crystal, symmetry, theory, result
Ge7C, Amm2, HISS, volume of the unit cell 312.3 Å³; number of formula units Z 2
Lu3BeB5, P-62m, r2SCAN meta-GGA, volume of the unit cell (9 atoms) 105.5 Å³
Mn2CoB2 (manganese cobalt boride), P4/mbm, r2SCAN meta-GGA, unit cell volume (Z = 2) 90.80 Å³; volume per atom 9.080 Å³
MgWO4, Cmcm, GGA-PBEsol, cell volume V 318.1 Å³; number of atoms in the cell 24; volume per atom 13.25 Å³
Ba6GeN2Te, P-6m2, GGA-PBE, conventional cell volume (10 atoms) 333.8 Å³
Ti-Ni compound TiNi5, Cmmm, EAM (force field), cell volume V (12 atoms) 140.7 Å³
Cu3Hf3InMg3Zn2, Imm2, PET-MAD-S 1.6 (machine-learned potential), cell volume V 405.4 Å³; number of atoms in the cell 24; volume per atom 16.89 Å³
Ti-Mn-Al compound Ti4Mn4Al, R-3, r2SCAN meta-GGA, "unit cell volume (hexagonal axes, Z = 6) 793.3 Å³"
BiSb3Te6, R3m, rev-vdW-DF2, "volume of the conventional unit cell (hexagonal axes, 30 atoms) 999.3 Å³"
Mg-Y-Ag compound MgYAg, P-62m, BEEF-vdW, unit cell volume 216.2 Å³; number of formula units Z 3
Pt3As, I4/mmm, PET-OMat-S (machine-learned potential), volume of the conventional unit cell 260.0 Å³; number of formula units Z 4
BaCa2NP, P4/mmm, SevenNet-l3i5 (machine-learned potential), conventional cell volume (5 atoms) 125.9 Å³